First-principles data

Crystal	Symmetry	Case	Functional	Substitution energy E<sub>sub</sub> [eV]
SrRuCoAs<sub>2</sub>	I-4m2, #119	K<sub>Sr</sub> defect, 1 in 5	DFT (r2SCAN)	1.11
Sn<sub>2</sub>WMo<sub>2</sub>S<sub>10</sub>	P1, #1	Bi<sub>Sn</sub> defect, 1 in 4	rVV10	0.38
CdZnGeO<sub>4</sub>	Imma, #74	Hg<sub>Zn</sub> defect, 1 in 4	DFT (r2SCAN)	3.20
CaBi<sub>2</sub>SnO<sub>6</sub>	R3, #146	Ti<sub>Sn</sub> defect, 1 in 4	MACE-MPA-0 (machine-learned potential)	-4.28